Mo<sub>4</sub>Cr<sub>3</sub>WMn<sub>4</sub>In<sub>4</sub> [P-43m] / SevenNet-l3i5 (machine-learned potential) / E<sub>f</sub>: 0.27 eV per atom
LaCu<sub>4</sub>Ag<sub>8</sub> [I4/mmm] / DFT (r2SCAN) / E<sub>f</sub>: -0.05 eV per atom
livingstonite (HgSb<sub>4</sub>S<sub>8</sub>) / r²SCAN0 / E<sub>f</sub>: -0.28 eV per atom
I-Cu<sub>2</sub>WSe<sub>4</sub> / r²SCAN+rVV10 / E<sub>f</sub>: -0.36 eV per atom
Co<sub>9</sub>Cu<sub>5</sub> [Amm2] / DFT (PBEsol) / E<sub>f</sub>: 0.12 eV per atom
Y2Ir4Ga3Ge [P-4m2] / DFT (r2SCAN) / E<sub>f</sub>: -0.80 eV per atom
Na<sub>2</sub>Ag<sub>2</sub>TiS<sub>4</sub> [I-42m] / r²SCAN+rVV10 / E<sub>f</sub>: -1.02 eV per atom
BeMgSn2As4 [I-42m] / DFT (r2SCAN) / E<sub>f</sub>: -0.32 eV per atom
PrAgO [P4/nmm] / DFT (r2SCAN) / E<sub>f</sub>: -2.16 eV per atom
LiNiPO4 [Pnma] / r²SCAN+D4 / E<sub>f</sub>: -2.21 eV per atom
Ta<sub>5</sub>Rh [Cmmm] / BEEF-vdW / E<sub>f</sub>: -0.19 eV per atom
Ti<sub>8</sub>ON<sub>3</sub> [C2/m] / DFT (r2SCAN) / E<sub>f</sub>: -1.57 eV per atom
Mg<sub>4</sub>SnGeO<sub>8</sub> [F-43m] / DFT (PBEsol) / E<sub>f</sub>: -2.39 eV per atom
Cs<sub>2</sub>PtTe<sub>2</sub> [Immm] / DFT (r2SCAN) (remark: doubtful: it includes the strain energy of another functional's geometry) / E<sub>f</sub>: -0.99 eV per atom
PdPt<sub>7</sub> [Fm-3m] / DFT (r2SCAN) / E<sub>f</sub>: -0.02 eV per atom
Ra<sub>4</sub>CoRe<sub>2</sub>O<sub>12</sub> [R-3m] / r²SCAN+U / E<sub>f</sub>: -2.49 eV per atom
LaZrTaN<sub>3</sub> [P2<sub>1</sub>/m] / DFT (r2SCAN) / E<sub>f</sub>: -1.61 eV per atom
PtTi<sub>3</sub>O<sub>8</sub> [Pmmm] / hybrid DFT (HSE06) / E<sub>f</sub>: -2.50 eV per atom
CaCoB [P4/nmm] / r²SCAN+rVV10 / E<sub>f</sub>: -0.30 eV per atom
alpha-Al2O3 [R-3c] / DFT (r2SCAN) / E<sub>f</sub>: -3.31 eV per atom; vs expt.: formation enthalpy -1675.7 kJ/mol, or -3.4735 eV/atom (corundum, single crystal, 298.15 K, combustion calorimetry)
SrSc<sub>2</sub>Se<sub>4</sub> [Cmcm] / r²SCAN+rVV10 / E<sub>f</sub>: -2.09 eV per atom
W<sub>2</sub>CuSn [P3] / DFT (r2SCAN) / E<sub>f</sub>: 0.07 eV per atom
Pd<sub>2</sub>TiIn [P4/mmm] / DFT (r2SCAN) / E<sub>f</sub>: -0.60 eV per atom
AlGaB<sub>4</sub> [C2/m] / DFT (r2SCAN) / E<sub>f</sub>: 0.20 eV per atom
Ba<sub>2</sub>ScPuS<sub>6</sub> [P2<sub>1</sub>/c] / r²SCAN+rVV10 / E<sub>f</sub>: -2.08 eV per atom
Li2HgSiSSe3 [Cm] / r²SCAN-L (remark: doubtful: it includes the strain energy of another functional's geometry) / E<sub>f</sub>: -0.82 eV per atom
RuRh<sub>2</sub>Pt [I-4m2] / MS0 / E<sub>f</sub>: -0.02 eV per atom
Sn<sub>8</sub>Ge<sub>3</sub>Pb<sub>5</sub> [Pm] / SG4 (remark: doubtful: it includes the strain energy of another functional's geometry) / E<sub>f</sub>: 0.18 eV per atom
ZnIn<sub>2</sub>SiN<sub>4</sub> [P2<sub>1</sub>/c] / DFT (r2SCAN) / E<sub>f</sub>: -0.46 eV per atom
Na<sub>2</sub>Co<sub>2</sub>F<sub>7</sub> [C2/m] / r²SCAN+U / E<sub>f</sub>: -2.54 eV per atom
Sr8Pd3Ag2 [Cmmm] / DFT (r2SCAN) / E<sub>f</sub>: -0.33 eV per atom
MnNi<sub>9</sub>In<sub>2</sub> [P4/mmm] / DFT (r2SCAN) / E<sub>f</sub>: -0.09 eV per atom